{"formula": "La2O2Sn3Y4", "sg": "I4/mmm, #139", "xc": "r²SCAN", "total magnetic moment per atom [μB per atom]": 0.11}
{"formula": "CuPd2V", "sg": "I4/mmm, #139", "xc": "r²SCAN", "total magnetic moment per atom [μB per atom]": 0.00}